Calculations on CCrLa (space group P4/nmm, no. 129) with r2SCAN+rVV10 yield a reflectivity at 450 nm of 40 %, a reflectivity at 550 nm of 48 %, a reflectivity at 633 nm of 47 % and a reflectivity at 650 nm of 46 %. With r2SCAN, we obtain for AuPd₂Pt (space group R-3m, no. 166) a reflectivity at 450 nm of 65 %, a reflectivity at 550 nm of 68 %, a reflectivity at 633 nm of 70 % and a reflectivity at 650 nm of 71 %. With r2SCAN+rVV10, we obtain for La3ZnN (space group R-3c) a reflectivity at 450 nm of 53 %, a reflectivity at 550 nm of 55 %, a reflectivity at 633 nm of 55 % and a reflectivity at 650 nm of 54 %. With r2SCAN, we obtain for IrRh₃Sr₂ (space group R-3m, no. 166) a reflectivity at 450 nm of 57 %, a reflectivity at 550 nm of 70 %, a reflectivity at 633 nm of 70 % and a reflectivity at 650 nm of 70 %. With r2SCAN, we obtain for Au₄Ga₃Y₂Zn (space group P-4m2, no. 115) a reflectivity at 450 nm of 46 %, a reflectivity at 550 nm of 50 %, a reflectivity at 633 nm of 65 % and a reflectivity at 650 nm of 67 %. Calculations on Ga₂LaNi₄Sc (space group P-6m2, no. 187) with r2SCAN yield a reflectivity at 450 nm of 49 %, a reflectivity at 550 nm of 53 %, a reflectivity at 633 nm of 49 % and a reflectivity at 650 nm of 49 %. Calculations on Mg14ZrSn (space group Amm2) with r2SCAN yield a reflectivity at 450 nm of 78 %, a reflectivity at 550 nm of 76 %, a reflectivity at 633 nm of 78 % and a reflectivity at 650 nm of 78 %. Calculations on Ca3CuAg (space group P21/m) with r2SCAN yield a reflectivity at 450 nm of 60 %, a reflectivity at 550 nm of 72 %, a reflectivity at 633 nm of 75 % and a reflectivity at 650 nm of 75 %.